Formula; Symmetry; Method; Remark; Result
Bi2Cu2O2TeSe; P4mm; HSE06 + SOC; -; "thermoelectric power of the undoped crystal parallel to the a axis at 600 K -13 μV/K; thermoelectric power of the undoped crystal parallel to the a axis at 900 K -14 μV/K; undoped c-axis Seebeck coefficient at 900 K -124 μV/K"
sudovikovite (PtSe2); -; HSE06 + SOC; -; "thermoelectric power of the undoped crystal parallel to the a axis at 300 K -137 μV/K; thermoelectric power of the undoped crystal parallel to the a axis at 600 K -140 μV/K; thermoelectric power of the undoped crystal parallel to the a axis at 900 K -124 μV/K; undoped c-axis Seebeck coefficient at 300 K -46 μV/K; undoped c-axis Seebeck coefficient at 600 K -68 μV/K; undoped c-axis Seebeck coefficient at 900 K -78 μV/K"
Sr2PdO3; Immm; r2SCAN + SOC; The undoped crystal's own electrons and holes change the coefficient by 10 μV/K or more up to 10¹⁹ per cm³ at 600 K and up to 10²⁰ at 900 K, and the second set's often at heavier doping and lower temperature too. Those values, of which some even have their sign reversed, hang on the gap, and on giving electrons and holes the same relaxation time. r2SCAN usually makes a gap too narrow. HSE06 gives these bands a gap of 2.03 eV; "thermoelectric power of the undoped crystal parallel to the a axis at 300 K -175 μV/K; thermoelectric power of the undoped crystal parallel to the a axis at 600 K -214 μV/K; thermoelectric power of the undoped crystal parallel to the a axis at 900 K -175 μV/K; intrinsic Seebeck coefficient along the b axis at 300 K -598 μV/K; intrinsic Seebeck coefficient along the b axis at 600 K -323 μV/K; intrinsic Seebeck coefficient along the b axis at 900 K -232 μV/K"
ThGa2; I4_1/amd; r2SCAN + SOC; The undoped crystal's own electrons and holes change the coefficient by 10 μV/K or more up to 10²⁰ per cm³ at 300 K, up to 10²⁰ at 600 K and up to 10²¹ at 900 K, and the second set's often at heavier doping and lower temperature too. Those values hang on the overlap, and on giving electrons and holes the same relaxation time. r2SCAN can close a real gap. HSE06 gives these bands no gap; "undoped Seebeck coefficient at 300 K -1 μV/K; undoped Seebeck coefficient at 600 K 6 μV/K; undoped Seebeck coefficient at 900 K 7 μV/K"
chalcopyrite MgSnAs2; I-42d; r2SCAN + SOC; The undoped crystal's own electrons and holes change the coefficient by 10 μV/K or more up to 10¹⁸ per cm³ at 900 K, and the second set's often at heavier doping and lower temperature too. Those values hang on the gap, and on giving electrons and holes the same relaxation time. r2SCAN usually makes a gap too narrow. HSE06 gives these bands a gap of 1.25 eV; "thermoelectric power of the undoped crystal parallel to the a axis at 600 K -577 μV/K; thermoelectric power of the undoped crystal parallel to the a axis at 900 K -370 μV/K; undoped c-axis Seebeck coefficient at 600 K -553 μV/K; undoped c-axis Seebeck coefficient at 900 K -350 μV/K"
ZrGeTe4; Cmc2_1; HSE06 + SOC; -; "undoped Seebeck coefficient at 600 K -46 μV/K; undoped Seebeck coefficient at 900 K -32 μV/K"
Tm2NiAs2; P6_3/mmc; r2SCAN + SOC; The undoped crystal's own electrons and holes change the coefficient by 10 μV/K or more up to 10²¹ per cm³ at 300 K, up to 10²¹ at 600 K and up to 10²¹ at 900 K, and the second set's often at heavier doping and lower temperature too. Those values, of which some even have their sign reversed, hang on the overlap, and on giving electrons and holes the same relaxation time. r2SCAN can close a real gap. In the DFT code and without spin-orbit coupling, HSE06 gives these bands no gap; "thermoelectric power of the undoped crystal parallel to the a axis at 300 K -9 μV/K; thermoelectric power of the undoped crystal parallel to the a axis at 600 K -16 μV/K; thermoelectric power of the undoped crystal parallel to the a axis at 900 K -19 μV/K; undoped c-axis Seebeck coefficient at 300 K -13 μV/K; undoped c-axis Seebeck coefficient at 600 K -31 μV/K; undoped c-axis Seebeck coefficient at 900 K -51 μV/K"
I-Cu2WSe4; -; r2SCAN + SOC; The undoped crystal's own electrons and holes change the coefficient by 10 μV/K or more up to 10¹⁸ per cm³ at 900 K, and the second set's often at heavier doping and lower temperature too. Those values hang on the gap, and on giving electrons and holes the same relaxation time. r2SCAN usually makes a gap too narrow. HSE06 gives these bands a gap of 1.89 eV; "thermoelectric power of the undoped crystal parallel to the a axis at 900 K 520 μV/K; undoped c-axis Seebeck coefficient at 900 K 58 μV/K"
HgIn2S4 thiospinel; -; r2SCAN + SOC; The undoped crystal's own electrons and holes change the coefficient by 10 μV/K or more up to 10¹⁹ per cm³ at 900 K, and the second set's often at heavier doping and lower temperature too. Those values hang on the gap, and on giving electrons and holes the same relaxation time. r2SCAN usually makes a gap too narrow. HSE06 gives these bands a gap of 1.42 eV; "undoped Seebeck coefficient at 600 K -601 μV/K; undoped Seebeck coefficient at 900 K -391 μV/K"
ordered Sb2Se0.75S2.25; P-1; hybrid DFT (HSE06); -; "intrinsic S(900 K) along the σ_max axis -822 μV/K; intrinsic Seebeck coefficient along the second most conductive axis at 900 K -150 μV/K; intrinsic thermopower along the third most conductive direction at 900 K 88 μV/K"
Ag2MgSnSe4; I-4; r2SCAN + SOC; The undoped crystal's own electrons and holes change the coefficient by 10 μV/K or more up to 10¹⁹ per cm³ at 900 K, and the second set's often at heavier doping and lower temperature too. Those values hang on the gap, and on giving electrons and holes the same relaxation time. r2SCAN usually makes a gap too narrow. HSE06 gives these bands a gap of 1.27 eV; "undoped Seebeck coefficient at 600 K -468 μV/K; undoped Seebeck coefficient at 900 K -326 μV/K"
BaCaSn; Pnma; r2SCAN + SOC; The undoped crystal's own electrons and holes change the coefficient by 10 μV/K or more up to 10¹⁹ per cm³ at 600 K and up to 10²⁰ at 900 K, and the second set's often at heavier doping and lower temperature too. Those values, of which some even have their sign reversed, hang on the gap, and on giving electrons and holes the same relaxation time. r2SCAN usually makes a gap too narrow. HSE06 gives these bands a gap of 0.57 eV; "undoped Seebeck coefficient at 300 K -377 μV/K; undoped Seebeck coefficient at 600 K -231 μV/K; undoped Seebeck coefficient at 900 K -179 μV/K"
BaAg2GeSe4; I222; r2SCAN + SOC; The undoped crystal's own electrons and holes change the coefficient by 10 μV/K or more up to 10¹⁸ per cm³ at 600 K and up to 10¹⁹ at 900 K, and the second set's often at heavier doping and lower temperature too. Those values hang on the gap, and on giving electrons and holes the same relaxation time. r2SCAN usually makes a gap too narrow. HSE06 gives these bands a gap of 0.93 eV; "thermoelectric power of the undoped crystal parallel to the a axis at 300 K 144 μV/K; thermoelectric power of the undoped crystal parallel to the a axis at 600 K 53 μV/K; thermoelectric power of the undoped crystal parallel to the a axis at 900 K 21 μV/K; intrinsic Seebeck coefficient along the b axis at 300 K 208 μV/K; intrinsic Seebeck coefficient along the b axis at 600 K 106 μV/K; intrinsic Seebeck coefficient along the b axis at 900 K 76 μV/K"
orthorhombic Bi2Se3; -; r2SCAN + SOC; The undoped crystal's own electrons and holes change the coefficient by 10 μV/K or more up to 10¹⁸ per cm³ at 600 K and up to 10¹⁹ at 900 K, and the second set's often at heavier doping and lower temperature too. Those values, of which some even have their sign reversed, hang on the gap, and on giving electrons and holes the same relaxation time. r2SCAN usually makes a gap too narrow. HSE06 gives these bands a gap of 0.99 eV; "undoped Seebeck coefficient at 600 K -264 μV/K; undoped Seebeck coefficient at 900 K -181 μV/K"
SrMgGe; Pnma; HSE06 + SOC; -; "undoped Seebeck coefficient at 300 K -237 μV/K; undoped Seebeck coefficient at 600 K -130 μV/K; undoped Seebeck coefficient at 900 K -79 μV/K"
BaCa2Bi2; P-3m1; HSE06 + SOC; -; "thermoelectric power of the undoped crystal parallel to the a axis at 600 K -648 μV/K; thermoelectric power of the undoped crystal parallel to the a axis at 900 K -462 μV/K; undoped c-axis Seebeck coefficient at 600 K 292 μV/K"